First-principles data

We ran r2SCAN on YbIn2Sn (P4/mmm) and found that its total magnetic moment per formula unit is 0.00 μ_B. When monoclinic Nb2SeO6 (C2, no. 5) is calculated with r2SCAN+rVV10, the magnetic moment per formula unit is 0.00 μB. We ran r2SCANh on monoclinic W3RaO10 (P2_1/c, no. 14) and found that its total spin moment is 0.00 μB per formula unit. We ran r2SCAN+rVV10 on hexagonal Zn2HgS3 (P6_1, no. 169) and found that its magnetic moment is 0.00 μB per formula unit. We ran PBEsol on tetragonal Ga2Mn2Y (I4/mmm, no. 139) (remark: not the ground state) and found that its total moment μ_tot is 4.54 μB per formula unit. When rhombohedral AuGeP (R3m, no. 160) is calculated with r2SCAN+rVV10, the magnetic moment is 0.00 μB per formula unit. When tetragonal Ni5Ge2B (I4/mcm, no. 140) is calculated with PBE, the magnetic moment per formula unit is 0.00 μB. When cubic SnSrO3 (Pm-3m, no. 221) is calculated with HSE06, the net moment per formula unit is 0.00 μB. When monoclinic Zr6AlN3 (P2_1/m, no. 11) is calculated with r2SCAN, the net magnetic moment is 0.00 μB/formula unit. When Li3VCl6 (C2) is calculated with r2SCAN (remark: the magnetic order is undecided), the total spin moment is 2.0 μB/formula unit. When rhombohedral Ni2NaSbO6 (R3, no. 146) is calculated with r2SCAN+U, the total spin moment per formula unit is 2.0 μB. When tetragonal Cr2TbSi2C (P4/mmm, no. 123) is calculated with r2SCAN (remark: 4f moments left out), the magnetic moment is 0.00 μB/formula unit. When orthorhombic Sb4B2O9 (P2_12_12, no. 18) is calculated with HSE06, the magnetic moment is 0.00 μB/formula unit. When rhombohedral MoZrC2 (R3m, no. 160) is calculated with r2SCAN, the total spin moment per formula unit is 0.00 μB. We ran r2SCAN on orthorhombic MnHfGe (Pnma, no. 62) and found that its magnetic moment is 0.00 μB/formula unit. We ran r2SCAN on NiCu3 (Pm-3m) and found that its total spin moment is 0.00 μB/formula unit. We ran r2SCAN on monoclinic V2MnSrO7 (P2_1, no. 4) (remark: another spin order may be lower) and found that its magnetic moment is 5.00 μB/formula unit. When rhombohedral SnRb4Cl6 (R-3c, no. 167) is calculated with r2SCAN+rVV10, the total magnetic moment is 0.00 μB/formula unit. When orthorhombic WO3 (Pnma, no. 62) is calculated with r2SCAN, the magnetic moment is 0.00 μB per formula unit. We ran r2SCAN+rVV10 on GeSiTe3 (R3m) and found that its magnetic moment is 0.00 μB/formula unit. We ran r2SCAN on orthorhombic ThZnN2 (Pnma, no. 62) and found that its magnetic moment is 0.00 μB/formula unit. We ran PBEsol on tetragonal Al4RhEuSi2 (P4/mmm, no. 123) (remark: other calculations of this phase find no net moment) and found that its magnetic moment is 6.83 μB per formula unit. When tetragonal Au9MnHf2 (P4/mmm, no. 123) is calculated with LDA (remark: another spin order may be lower), the magnetic moment is 4.45 μB per formula unit. We ran r2SCAN on hexagonal Sc4SiN3 (P6_3/mmc, no. 194) and found that its magnetic moment is 0.00 μB per formula unit.